Simulation summary

| formula | space group | functional | remark | cell volume V [Å³] | number of atoms in the cell |
|---|---|---|---|---|---|
| Al2Ir3Y | #191 | DFT-PBEsol | - | 100.0 | 6 |
| CoNb2Ni3 | #194 | DFT-r2SCAN | doubtful | 153.4 | 12 |